Simulation summary

formula	symmetry	system	method	remark	result	measured
BaZn3V2O8(OH)2	R-3m	Vac_Ba center, in the growth limit that most favours this defect	r2SCAN with HSE06 band edges	By its imaginary polar vibration the perfect crystal would distort at 0 K, and these numbers are for the undistorted form	formation energy with the Fermi level at midgap 0.77 eV	-
Au2HgGeS4	Pmn21	-	r²SCAN	-	E_f -0.2 eV/atom	-
ThFe4As12	Im-3	-	r²SCAN	-	position of the highest-frequency peak in the arsenic NQR spectrum 56.9 MHz	-
wurtzite GaN	P63mc	nearest-neighbor Be_i–Sc_Ga pair	HSE	at or just beyond a band edge in HSE06	ε(+1/+2) − Ev 3.30 eV; Ec − ε(+1/+2) -0.10 eV	-
CaNi2In	Pmma	-	r²SCAN	-	rigidity modulus 39.5 GPa; Young's modulus of elasticity 101 GPa; Poisson's coefficient ν 0.27; density 6.31 g/cm3; modulus of hydrostatic compression 73.3 GPa; Ranganathan–Ostoja-Starzewski anisotropy index 1.4	-
Ag6Si2O7	P2/c	-	r²SCAN	-	a-axis length 7.949 Å; b-axis length 5.288 Å; c lattice constant 10.59 Å; density 6.718 g/cm3; average nearest-neighbor distance ⟨dNN⟩ 1.875 Å; lattice angle β of the conventional cell 115.1 °	density 6.58 g/cm³ (monoclinic, single crystal)
WCo4Pd5	Cmmm	double counting: fixed, bands: r2scan, kelvin: 600	r2SCAN+DMFT at 600 K with a fixed double counting	-	percentage of magnetic-ion-derived states at the poorer edge of the DMFT gap Eg, reported as 0 if Eg is zero or set by a wide band 0.00 %	-
Ag3VSe3S	R3m	Vac_S center, in the growth limit that most favours this defect	r2SCAN+rVV10 with HSE06 band edges	further charges may be stable	formation energy with the Fermi level at midgap 1.03 eV	-
SrTaO2N	Cc	-	r²SCAN	-	average Bader charge of Sr 1.60 e; average Bader charge of Ta 2.82 e; average Bader charge of O -1.38 e; average Bader charge of N -1.66 e	-
87R-SiC	R3m	(0001)-plane biaxial strain: +2.4%	r2SCAN+D4	-	E(ε) − E(0) 22.01 meV per atom; mean in-plane normal stress in the tension-positive convention 13.64 GPa	-
La6In2NF	Fm-3m	-	r2SCAN+rVV10	-	real part ε1 of the complex permittivity for 633 nm light -8.7; imaginary part of the dielectric function at 633 nm 20	-
LiIn3P2Te2	P-4m2	-	HSE	-	computed min. direct gap 1.501 eV	-